Crystal	Symmetry	Functional	Result
GaAl4N5	R3m	r2SCAN	volume of the conventional unit cell (hexagonal axes) 318.3 Å³; number of formula units Z 3
CuGaMgPd	F-43m	rVV10+SOC	volume of the conventional unit cell (16 atoms) 242.2 Å³; volume per atom 15.14 Å³
delafossite AgInO2	R-3m	MACE-MPA-0 (machine-learned potential)	volume of the conventional unit cell (hexagonal axes, Z = 3) 186.9 Å³
D022 Al3V	-	r2SCAN	volume of the conventional unit cell 115.5 Å³; number of atoms in the cell 8
Ca2CuZn2P3	P63/mmc	HSE06	volume of the conventional unit cell 304.2 Å³; number of formula units Z 2; volume per atom 19.01 Å³
Co4Sn5	P2/m	r2SCAN	volume of the conventional unit cell (Z = 8) 1732 Å³
In4SSeTe2	Pm	PBE+D3(BJ)	volume of the conventional unit cell 252.4 Å³; number of formula units Z 1
Li2MgSnTe4	I-4	r2SCAN+rVV10	volume of the conventional unit cell (Z = 2) 520.6 Å³; volume per atom 32.54 Å³
C3Co8N	C2/m	PBEsol	volume of the conventional unit cell (Z = 2) 211.3 Å³
Co4N	Pm-3m	r2SCAN	volume of the conventional unit cell (Z = 1) 50.85 Å³
Cd2Mg3	P4/mbm	r2SCAN	volume of the conventional unit cell 221.1 Å³; number of formula units Z 2
Bi2O6ScTi	R3	PBE	volume of the conventional unit cell (hexagonal axes, Z = 3) 397.5 Å³; volume per atom 13.25 Å³
AgCa2MoO6	C2/m	PBEsol	volume of the conventional unit cell (Z = 2) 256.4 Å³
AsHRa	R3m	TM	volume of the conventional unit cell (hexagonal axes) 250.4 Å³; number of atoms in the cell 9; volume per atom 27.83 Å³
La2InGa	Fm-3m	SevenNet-0 (machine-learned potential)	volume of the conventional unit cell 465.5 Å³; number of formula units Z 4
BaSr2Ti3O9	Cmmm	SevenNet-0 (machine-learned potential)	volume of the conventional unit cell 376.7 Å³; number of atoms in the cell 30; volume per atom 12.56 Å³